Simulation summary

| formula | space group | case | theory | remark | result |
|---|---|---|---|---|---|
| cubic AgBGe4N4 | P-43m | - | HSE06 | doubtful: the cell is unstable against strain in DFT | elastic constant C11 27.16 GPa; elastic constant C12 26.14 GPa; elastic constant C44 -38.95 GPa |
| orthorhombic cesium zirconium oxide (Cs2ZrO3) | Cmcm | electrons in the conduction band | r²SCAN with spin–orbit coupling | - | Seebeck coefficient at 300 K (doping 1e+18 per cm³) -505 μV/K; Seebeck coefficient at 300 K (doping 1e+19 per cm³) -311 μV/K; Seebeck coefficient at 300 K (doping 1e+20 per cm³) -142 μV/K; Seebeck coefficient at 300 K (doping 1e+21 per cm³) -41 μV/K |
| hexagonal intermetallic HfPt2Ga | P6_3/mmc | (11-20) plane strained biaxially by +1.5% | PET-OMAD-S (machine-learned potential) | - | lowest optical phonon at the zone centre (negative if imaginary) 57.52 cm⁻¹ |
| monoclinic BCuSe2 | C2/m | evaluated at temperature T = 600 K | r2SCAN | - | frequency below which heat is carried (50%) 63 cm-1 |
| Ti4NiSb2 | I4/mcm | - | r2SCAN | - | volume 18.5 Å³ per atom |
| hexagonal barium cadmium germanide (BaCdGe) | P6_3/mmc | - | HSE06 with spin–orbit coupling | - | undoped conductivity over relaxation time (a, 300 K) 14 ×10¹⁸ per Ω m s; undoped conductivity over relaxation time (a, 600 K) 18 ×10¹⁸ per Ω m s; undoped conductivity over relaxation time (a, 900 K) 24 ×10¹⁸ per Ω m s; undoped conductivity over relaxation time (c, 300 K) 3.7 ×10¹⁸ per Ω m s; undoped conductivity over relaxation time (c, 600 K) 4.7 ×10¹⁸ per Ω m s; undoped conductivity over relaxation time (c, 900 K) 6.1 ×10¹⁸ per Ω m s |
| orthorhombic strontium palladium antimonide (SrPd2Sb) | Pnma | - | r2SCAN | - | net magnetic moment 0.00 μB per atom |
| tetragonal intermetallic MgRh4CoGa2 | P4/mmm | - | PBEsol+DMFT | - | largest lasting moment of a d shell in the paramagnet 1.962 μB; largest instantaneous moment of a d shell 2.083 μB |